DFT results

- tetragonal Ti2Pd2Cu2InAl [P-4m2]: BEEF-vdW unit cell volume 124.5 Å³, number of atoms in the cell 8, volume per atom 15.56 Å³
- wurtzite LiBr: GGA-PBEsol unit cell volume (Z = 2) 98.00 Å³
- cubic double perovskite Ba2YBiO6: r²SCAN+rVV10 unit cell volume 630.4 Å³, number of formula units Z 4
- tetragonal Mg2SeS [P-4m2]: PET-OMat-S (machine-learned potential) unit cell volume 99.89 Å³, number of formula units Z 1